Computed values

Experiment gives WZnO4 (P2/c) a density of 7.87 g/cm³. We ran r2SCAN on WZnO4 (C2/m, #12) and found that its density ρ is 6.76 g/cc, its decomposition energy (negative if stable) is 31 meV/atom and its cohesive energy is 5.58 eV atom⁻¹.
When ZrNaSe2 (R-3m, #166) is calculated with r2SCAN+rVV10, the density ρ is 5.09 g/cc, the decomposition energy (negative if stable) is 15 meV/atom, the cohesive energy is 4.67 eV atom⁻¹ and the density of states at the Fermi energy is 0.41 per eV per atom.
In the lab, K3BP2 (monoclinic) shows a density of 1.802 g/cm³ (single crystal, X-ray density). We ran r2SCAN+rVV10 on K3BP2 (C2/c, #15) and found that its density ρ is 1.86 g/cc, its decomposition energy (negative if stable) is -90 meV/atom and its cohesive energy is 3.24 eV atom⁻¹.
When Co4Ra3RbO12 (Pmm2, #25) is calculated with r2SCAN+U, the density ρ is 7.02 g/cc, the decomposition energy (negative if stable) is 39 meV/atom and the density of states at the Fermi energy is 0.19 per eV per atom.
When TiAlCsO4 (F-43m, #216) is calculated with PBEsol, the density ρ is 3.26 g/cc.
When Ni2FeCaB2 (P6/mmm, #191) is calculated with r2SCAN, the density ρ is 5.85 g/cc, the cohesive energy is 5.00 eV atom⁻¹ and the density of states at the Fermi energy is 0.33 per eV per atom.
We ran r2SCAN on PtLiH2 (I4_1/amd, #141) and found that its density ρ is 10.13 g/cc, its decomposition energy (negative if stable) is 103 meV/atom, its cohesive energy is 3.33 eV atom⁻¹ and its density of states at the Fermi energy is 0.07 per eV per atom.
We ran r2SCAN+U on dolomite-type BaTi(BO3)2 (R-3) and found that its density ρ is 4.17 g/cc and its decomposition energy (negative if stable) is -15 meV/atom.
When CuKTe (P6_3/mmc, #194) is calculated with r2SCAN+rVV10, the density ρ is 4.56 g/cc and the cohesive energy is 3.21 eV atom⁻¹.
When AcThPS3 (P21/m) is calculated with r2SCAN, the density ρ is 6.88 g/cc, the decomposition energy (negative if stable) is 70 meV/atom and the cohesive energy is 5.68 eV atom⁻¹.
In the lab, Cu2GeSe3 (tetragonal) shows a density of 5.57 g/cm³ (experimental, not X-ray). When Cu2GeSe3 (Cc, #9) is calculated with PBE, the density ρ is 5.41 g/cc, the decomposition energy (negative if stable) is 10 meV/atom, the cohesive energy is 3.35 eV atom⁻¹ and the density of states at the Fermi energy is 0.06 per eV per atom.
We ran r2SCAN on Lu2CO (R-3m) and found that its density ρ is 11.17 g/cc, its cohesive energy is 6.75 eV atom⁻¹ and its density of states at the Fermi energy is 0.034 per eV per atom.
We ran r2SCAN on Al2BaS4 (Fddd, #70) and found that its density ρ is 2.97 g/cc, its decomposition energy (negative if stable) is -44 meV/atom and its cohesive energy is 4.74 eV atom⁻¹.
When Be2PtFe (I4/mmm, #139) is calculated with r2SCAN, the density ρ is 10.47 g/cc, the cohesive energy is 4.91 eV atom⁻¹ and the density of states at the Fermi energy is 0.14 per eV per atom.
We ran r2SCAN+rVV10 on Na2TiCl6 (R-3) and found that its density ρ is 2.39 g/cc, its decomposition energy (negative if stable) is 14 meV/atom and its cohesive energy is 3.66 eV atom⁻¹.
We ran r2SCAN+rVV10 on Pt3PdS4 (Cmmm, #65) and found that its density ρ is 9.20 g/cc, its decomposition energy (negative if stable) is 6 meV/atom and its cohesive energy is 4.89 eV atom⁻¹.